Computed values

P63mc CdS(10-10) on P21/c GeS2(001) was studied in r2SCAN+rVV10, where its work of separation equals 0.23 J/m², its shortest distance across equals 2.98 Å and its interface dipole equals 0.44 eV.
Within HSE06, CrTaO4 (space group Cmmm, no. 65) is found to have a sizes of the largest moments within atomic spheres (Cr) of 2.48 μB.
Within r2SCAN, YZrLi2 (space group Fm-3m, no. 225) (in the unit cell of YZrZn2) is found to have an electron-phonon coupling constant λ of 0.601 and an electrons' mean free path at 300 K of 2.269 nm.
Within GFN1-xTB (tight binding), In4N3P (space group Cm, no. 8) is found to have a volume of 20 Å³ per atom.